{"compound": "C3H3N7Se3", "space_group": "P-1", "method": "rVV10", "volume [Å³/atom]": 13.9}
{"compound": "LaGe5 (lanthanum germanide)", "space_group": "Immm", "system": "under biaxial strain of +1.5% in the (100) plane", "method": "PET-OMat-S (machine-learned potential)", "remark": "without LO-TO splitting", "highest zone-center phonon frequency [cm-1]": 202}
{"compound": "TbPtP (terbium platinum phosphide)", "space_group": "P-6m2", "method": "r2SCAN", "mean Bader charge (Tb) [e]": 1.78, "mean Bader charge (Pt) [e]": -1.10, "mean Bader charge (P) [e]": -0.68}
{"compound": "ordered Sr2AsCl0.5Br0.5", "space_group": "P2/m", "method": "r2SCAN", "lowest optical phonon at the zone centre (negative if imaginary) [cm⁻¹]": 53.14, "mean electronic relative permittivity": 5.050, "long-wavelength refractive index (mean over directions)": 2.247}